DFT results

Compound	Space group	Method	Remark	Result
Ag2ZnGeSe4	I-4	PBEsol+D3(BJ)	-	unit cell volume 374.8 Å³; number of formula units Z 2
Ca3Cu2Ni(PO4)4	P21	r2SCAN+U	-	unit cell volume 637.5 Å³; number of atoms in the cell 52
CaMn2O4 marokite	-	r2SCAN+U	-	unit cell volume (Z = 4) 306.3 Å³; volume per atom 10.94 Å³
MnRh	Pmma	DFT-r2SCAN	doubtful: it relaxed to a cell whose proportions differ from the given one's by over 8%	unit cell volume 55.72 Å³; number of formula units Z 2; volume per atom 13.93 Å³
Al2Ga2NAs3	Cm, no. 8	GFN1-xTB (tight binding)	-	unit cell volume (Z = 2) 314.8 Å³
CrSe	P6_3/mmc, no. 194	OFR2	not the ground state	unit cell volume (Z = 2) 73.74 Å³
YSc	P-6m2, no. 187	PET-MAD-S 1.6 (machine-learned potential)	-	unit cell volume (Z = 1) 58.63 Å³
Ca2FeCoO6	Fm-3m, no. 225	DFT (LDA)	-	unit cell volume 395.3 Å³; number of atoms in the cell 40
Cu4In3AlO8	P2/m	MACE-MPA-0 (machine-learned potential)	-	unit cell volume 212.6 Å³; number of formula units Z 1
AgInSn	I4mm, no. 107	r2SCAN+SOC	-	unit cell volume (6 atoms) 137.4 Å³; volume per atom 22.90 Å³
Pd	Fm-3m, no. 225	WC	-	unit cell volume 58.85 Å³; number of atoms in the cell 4
RbCN	Pmmn	DFT-HSE06	-	unit cell volume (Z = 2) 161.2 Å³; volume per atom 26.86 Å³
L10 NiPd	P4/mmm, no. 123	MEAM (force field)	-	unit cell volume 26.24 Å³; number of formula units Z 1
HgCdAsCl	Pmma	r2SCAN+rVV10	-	unit cell volume 463.0 Å³; number of formula units Z 4; volume per atom 28.94 Å³
MnRhO2(SeO3)	P2_12_12_1, no. 19	r2SCAN+U+rVV10	-	unit cell volume (Z = 4) 360.0 Å³
B2 ScAg	-	DFT-r2SCAN	-	unit cell volume (2 atoms) 39.84 Å³; volume per atom 19.92 Å³
Sr2MgAlIn2	Cm, no. 8	MACE-MPA-0 (machine-learned potential)	-	unit cell volume (Z = 2) 348.3 Å³
CsSmCdSe3	Cmcm	HSEsol	-	unit cell volume 759.6 Å³; number of formula units Z 4; volume per atom 31.65 Å³
NiPtBi2	P-3m1, no. 164	r2SCAN+rVV10	-	unit cell volume (4 atoms) 83.32 Å³; volume per atom 20.83 Å³
MnPdSi	P-62m, no. 189	DFT-r2SCAN	-	unit cell volume 128.6 Å³; number of atoms in the cell 9
Ca2AuMg	P4/mmm, no. 123	DFT (LDA)	-	unit cell volume (Z = 1) 96.18 Å³
FeRh4Zn2Sn	P4/mmm, no. 123	DFT (LDA)	-	unit cell volume 108.0 Å³; number of formula units Z 1
TaNbN2	P321, no. 150	DFT-PBEsol	-	unit cell volume 134.8 Å³; number of formula units Z 3; volume per atom 11.24 Å³
Al3Ga	Pm-3m, no. 221	DFT-PBEsol	-	unit cell volume 65.44 Å³; number of formula units Z 1
KCdAs	P4/nmm, no. 129	DFT-r2SCAN	-	unit cell volume (6 atoms) 165.5 Å³
Ta7W	Cmmm	DFT-HSE06	-	unit cell volume (16 atoms) 284.5 Å³
TmRhS3	R-3	DFT-r2SCAN	-	unit cell volume (hexagonal axes) 599.4 Å³; number of formula units Z 6
ordered Hf0.75Zr0.25O2	P-4m2, no. 115	optB88-vdW	-	unit cell volume (12 atoms) 135.9 Å³
Ag2HgF5	C2/c, no. 15	DFT-r2SCAN	-	unit cell volume 481.6 Å³; number of atoms in the cell 32
ScNi4Ga	F-43m	DFT-PBEsol	-	unit cell volume (24 atoms) 297.9 Å³
BaCuGaGe2	I-4m2, no. 119	DFT-PBEsol	-	unit cell volume 204.7 Å³; number of atoms in the cell 10
Zn3P2	Ia-3, no. 206	DFT-PBE	-	unit cell volume 1506 Å³; number of atoms in the cell 80